First-principles data

When MgRhGe (I4/mmm) is calculated with r2SCAN, the energy above the hull (EAH) is 37 meV/atom, the cohesive energy is 4.25 eV per atom, the Fermi-level density of states is 0.21 per eV per atom, the bare Sommerfeld coefficient is 1.50 mJ/(mol K²) and the calculated density is 6.52 g/cc.

We ran r2SCAN on Hf2Cr3Fe (#12) and found that its energy above the hull (EAH) is 105 meV/atom, its cohesive energy is 4.60 eV per atom, its Fermi-level density of states is 0.57 per eV per atom, its bare Sommerfeld coefficient is 8.10 mJ/(mol K²), its calculated density is 10.39 g/cc and its ΔE_f with SOC is 0.037 eV per atom.

When AgPd3Te6 (#146) is calculated with r2SCAN+rVV10, the energy above the hull (EAH) is 105 meV/atom, the cohesive energy is 3.36 eV per atom, the Fermi-level density of states is 0.49 per eV per atom, the bare Sommerfeld coefficient is 11.5 mJ/(mol K²), the calculated density is 7.89 g/cc and the ΔE_f with SOC is -0.208 eV per atom.

We ran r2SCAN on Nb3W4Mo4 (#12) and found that its energy above the hull (EAH) is 34 meV/atom, its cohesive energy is 6.76 eV per atom, its Fermi-level density of states is 0.44 per eV per atom, its bare Sommerfeld coefficient is 11.6 mJ/(mol K²), its calculated density is 12.96 g/cc and its ΔE_f with SOC is -0.058 eV per atom.

When Mg3RhAg2 (#164) is calculated with r2SCAN, the energy above the hull (EAH) is 17 meV/atom, the cohesive energy is 3.03 eV per atom, the Fermi-level density of states is 0.29 per eV per atom, the bare Sommerfeld coefficient is 4.14 mJ/(mol K²) and the calculated density is 6.48 g/cc.

We ran r2SCAN on CaMgAuIn (#12) and found that its energy above the hull (EAH) is 40 meV/atom, its cohesive energy is 3.00 eV per atom, its Fermi-level density of states is 0.41 per eV per atom, its bare Sommerfeld coefficient is 3.84 mJ/(mol K²), its calculated density is 6.57 g/cc and its ΔE_f with SOC is -0.616 eV per atom.

When Ag4InSb (#216) is calculated with r2SCAN, the energy above the hull (EAH) is 171 meV/atom, the cohesive energy is 2.65 eV per atom, the Fermi-level density of states is 0.32 per eV per atom, the bare Sommerfeld coefficient is 4.50 mJ/(mol K²), the calculated density is 9.03 g/cc and the ΔE_f with SOC is 0.089 eV per atom.

When Zr6IrSn (#200) is calculated with r2SCAN, the energy above the hull (EAH) is 74 meV/atom, the cohesive energy is 5.99 eV per atom, the Fermi-level density of states is 1.23 per eV per atom, the bare Sommerfeld coefficient is 23.28 mJ/(mol K²), the calculated density is 8.51 g/cc and the ΔE_f with SOC is -0.428 eV per atom.

When Zr3Fe (#62) is calculated with r2SCAN, the energy above the hull (EAH) is 113 meV/atom, the cohesive energy is 5.40 eV per atom, the Fermi-level density of states is 0.92 per eV per atom, the bare Sommerfeld coefficient is 8.64 mJ/(mol K²) and the calculated density is 6.77 g/cc.

We ran r2SCAN on Pd7GeAs2 (I4/mmm) and found that its energy above the hull (EAH) is 63 meV/atom, its cohesive energy is 4.19 eV per atom, its Fermi-level density of states is 0.33 per eV per atom, its bare Sommerfeld coefficient is 7.8 mJ/(mol K²) and its calculated density is 10.07 g/cc.

When Pd4Pt3In (#12) is calculated with r2SCAN, the energy above the hull (EAH) is 30 meV/atom, the cohesive energy is 4.72 eV per atom, the Fermi-level density of states is 1.10 per eV per atom, the bare Sommerfeld coefficient is 20.72 mJ/(mol K²), the calculated density is 15.03 g/cc and the ΔE_f with SOC is -0.239 eV per atom.

We ran r2SCAN+rVV10 on AuSnSb2 (#65) and found that its energy above the hull (EAH) is 88 meV/atom, its cohesive energy is 3.22 eV per atom, its Fermi-level density of states is 0.44 per eV per atom, its bare Sommerfeld coefficient is 4.20 mJ/(mol K²), its calculated density is 9.14 g/cc and its ΔE_f with SOC is -0.006 eV per atom.

When MgZr2Cu (#99) is calculated with r2SCAN, the energy above the hull (EAH) is 33 meV/atom, the cohesive energy is 4.32 eV per atom, the Fermi-level density of states is 0.48 per eV per atom, the bare Sommerfeld coefficient is 4.52 mJ/(mol K²) and the calculated density is 5.63 g/cc.

When Ti3Ni3Ge2Si (#189) is calculated with r2SCAN, the energy above the hull (EAH) is 60 meV/atom, the cohesive energy is 5.22 eV per atom, the Fermi-level density of states is 0.56 per eV per atom, the bare Sommerfeld coefficient is 11.79 mJ/(mol K²) and the calculated density is 6.78 g/cc.

We ran r2SCAN on Y6Ag2In (#71) and found that its energy above the hull (EAH) is 37 meV/atom, its cohesive energy is 3.93 eV per atom, its Fermi-level density of states is 0.91 per eV per atom, its bare Sommerfeld coefficient is 19.35 mJ/(mol K²) and its calculated density is 5.62 g/cc.

We ran r2SCAN on FeNi2PdPt (#11) and found that its energy above the hull (EAH) is 100 meV/atom, its cohesive energy is 4.85 eV per atom, its Fermi-level density of states is 0.86 per eV per atom, its bare Sommerfeld coefficient is 10.10 mJ/(mol K²), its calculated density is 12.26 g/cc and its ΔE_f with SOC is -0.097 eV per atom.